DFT results

Ge1 Rb1 S4 Sm1 (P2₁/m) by r2SCAN+rVV10 (remark: 4f levels left out) -> E_above_hull 0.0 meV atom⁻¹, ρ_calc 3.96 g/cm3
Ga2 La1 Ni1 (C2/m) by DFT (r2SCAN) -> volume per atom 20 Å³/atom